Calculated properties

Rb₃LiPtO₄ (space group C2/c, no. 15) by DFT (r2SCAN) → hull distance 0.0 meV atom⁻¹, cohesive energy per atom 3.68 eV/atom, crystallographic density D_x 5.36 g/cm³, formation enthalpy with spin-orbit coupling -1.375 eV/atom
Na₂CdUCl₈ (space group P2/m, no. 10) by r2SCAN+U → hull distance 29 meV atom⁻¹, crystallographic density D_x 3.41 g/cm³
K2AgIrBr6 (space group R-3) by r2SCAN+rVV10 → hull distance 29 meV atom⁻¹, cohesive energy per atom 3.15 eV/atom, crystallographic density D_x 5.10 g/cm³, formation enthalpy with spin-orbit coupling -1.003 eV/atom
C11H11N3O3 (space group P21) by r2SCAN+rVV10 → hull distance 308 meV atom⁻¹, cohesive energy per atom 4.91 eV/atom, crystallographic density D_x 1.54 g/cm³
Pu(TeO3)2 (space group P21/c) by r2SCAN+U → hull distance 2 meV atom⁻¹, crystallographic density D_x 7.17 g/cm³
LiY₂NbO₆ (space group P2₁/c, no. 14) by DFT (r2SCAN) → hull distance 37 meV atom⁻¹, cohesive energy per atom 6.67 eV/atom, crystallographic density D_x 5.25 g/cm³
Os₂AsP₃ (space group Pm, no. 6) by DFT (r2SCAN) → hull distance 13 meV atom⁻¹, cohesive energy per atom 5.39 eV/atom, crystallographic density D_x 9.89 g/cm³, formation enthalpy with spin-orbit coupling -0.497 eV/atom
Ba₈CuAg₂ (space group C2/m, no. 12) by DFT (r2SCAN) → hull distance 72 meV atom⁻¹, cohesive energy per atom 2.39 eV/atom, crystallographic density D_x 4.69 g/cm³
CaTa₂O₆ (space group Pnma, no. 62) by DFT (r2SCAN) → hull distance 0.0 meV atom⁻¹, cohesive energy per atom 7.18 eV/atom, crystallographic density D_x 7.41 g/cm³, formation enthalpy with spin-orbit coupling -3.287 eV/atom
double perovskite Sr₂SmSbO₆ by DFT (r2SCAN) (remark: 4f levels left out) → hull distance 0.0 meV atom⁻¹, crystallographic density D_x 6.21 g/cm³, formation enthalpy with spin-orbit coupling -2.881 eV/atom [observed: Sr2SmSbO6 (tetragonal): density 6.26 g/cm³]
Na₂InCrS₄ (space group P2/m, no. 10) by DFT (r2SCAN) → hull distance 26 meV atom⁻¹, cohesive energy per atom 3.64 eV/atom, crystallographic density D_x 3.63 g/cm³
RbBa₂CrBr₈ (space group P2/m, no. 10) by r2SCAN+U+rVV10 → hull distance 62 meV atom⁻¹, crystallographic density D_x 4.16 g/cm³
C10H20I8S4 (space group P-1) by r2SCAN+rVV10 → hull distance 35 meV atom⁻¹, cohesive energy per atom 3.64 eV/atom, crystallographic density D_x 3.14 g/cm³, formation enthalpy with spin-orbit coupling -0.116 eV/atom
C12H8Cl3NO2S (space group P-1) by r2SCAN+rVV10 → hull distance 293 meV atom⁻¹, cohesive energy per atom 4.93 eV/atom, crystallographic density D_x 1.75 g/cm³
lead-tin yellow type I (Pb₂SnO₄) (space group P4₂/mbc, no. 135) by DFT (r2SCAN) → hull distance 0.0 meV atom⁻¹, cohesive energy per atom 4.43 eV/atom, crystallographic density D_x 8.06 g/cm³, formation enthalpy with spin-orbit coupling -1.464 eV/atom
BeAlF₅ (space group C2/c, no. 15) by DFT (r2SCAN) → hull distance 5 meV atom⁻¹, cohesive energy per atom 5.39 eV/atom, crystallographic density D_x 2.91 g/cm³
francisite-type YCu₃O₂(SeO₃)₂Cl by DFT (r2SCAN) → hull distance 0.0 meV atom⁻¹, cohesive energy per atom 4.37 eV/atom, crystallographic density D_x 4.80 g/cm³
EuSnF₇ (space group P2₁/c, no. 14) by DFT (r2SCAN) → hull distance 0.0 meV atom⁻¹, cohesive energy per atom 4.59 eV/atom, crystallographic density D_x 4.91 g/cm³, formation enthalpy with spin-orbit coupling -3.303 eV/atom
RbK₂LiCl₄ (space group Cmcm, no. 63) by r2SCAN+rVV10 → hull distance 25 meV atom⁻¹, cohesive energy per atom 3.42 eV/atom, crystallographic density D_x 2.23 g/cm³
Ba₂ZnB₆O₁₂ (space group P1̄, no. 2) by DFT (r2SCAN) → hull distance 11 meV atom⁻¹, cohesive energy per atom 6.37 eV/atom, crystallographic density D_x 3.82 g/cm³
LiNiF₄ (space group P2₁/c, no. 14) by r2SCAN+U → hull distance 4 meV atom⁻¹, crystallographic density D_x 3.87 g/cm³
LaAlO₃ (space group P1̄, no. 2) by DFT (r2SCAN) → hull distance 99 meV atom⁻¹, cohesive energy per atom 6.73 eV/atom, crystallographic density D_x 4.67 g/cm³ [observed: LaAlO3 (rhombohedral perovskite, R-3c): density 6.51 g/cm³]
InUCl₄ (space group C2/c, no. 15) by r2SCAN+U → hull distance 55 meV atom⁻¹, crystallographic density D_x 4.13 g/cm³
MoSe₂ (space group P6̄m2, no. 187) by r2SCAN+rVV10 → hull distance 8 meV atom⁻¹, cohesive energy per atom 4.55 eV/atom, crystallographic density D_x 6.61 g/cm³ [observed: MoSe2 (2H, P63/mmc): density 6.9 g/cm³; MoSe2 (P63/mmc): cohesive energy 4.55 eV per atom (heats of formation)]
Pb₂GaSbS₅ (space group Cmc2₁, no. 36) by DFT (r2SCAN) → hull distance 25 meV atom⁻¹, cohesive energy per atom 3.47 eV/atom, crystallographic density D_x 5.81 g/cm³, formation enthalpy with spin-orbit coupling -0.549 eV/atom
Rb₆CaCl₈ (space group R3̄, no. 148) by r2SCAN+rVV10 → hull distance 26 meV atom⁻¹, cohesive energy per atom 3.56 eV/atom, crystallographic density D_x 2.86 g/cm³
In₃TeBr₇ (space group Cm, no. 8) by r2SCAN+rVV10 → hull distance 25 meV atom⁻¹, cohesive energy per atom 2.79 eV/atom, crystallographic density D_x 4.97 g/cm³, formation enthalpy with spin-orbit coupling -0.892 eV/atom
Rb₂UAs₂Se₆ (space group C2/m, no. 12) by r2SCAN+rVV10 → hull distance 123 meV atom⁻¹, cohesive energy per atom 3.55 eV/atom, crystallographic density D_x 4.76 g/cm³, formation enthalpy with spin-orbit coupling -0.845 eV/atom
Tl2ScInF6 (space group R-3) by DFT (r2SCAN) → hull distance 53 meV atom⁻¹, cohesive energy per atom 4.41 eV/atom, crystallographic density D_x 6.12 g/cm³, formation enthalpy with spin-orbit coupling -2.782 eV/atom
Cs₂Cd₂Te₂S (space group C2/m, no. 12) by r2SCAN+rVV10 → hull distance 8 meV atom⁻¹, cohesive energy per atom 2.76 eV/atom, crystallographic density D_x 5.01 g/cm³, formation enthalpy with spin-orbit coupling -1.003 eV/atom
Sc2AlF9 (space group P-3m1) by DFT (r2SCAN) → hull distance 6 meV atom⁻¹, cohesive energy per atom 5.75 eV/atom, crystallographic density D_x 2.72 g/cm³
Sr2MnTaO6 (space group C2/m) by r2SCAN+U → hull distance 0.0 meV atom⁻¹, crystallographic density D_x 6.73 g/cm³, formation enthalpy with spin-orbit coupling -3.091 eV/atom